When SrY2S4 (strontium yttrium sulfide) (space group No. 122) is calculated with r²SCAN, the ab-plane effective electron mass is 1.6 mₑ and the electron effective mass along c is 0.85 mₑ.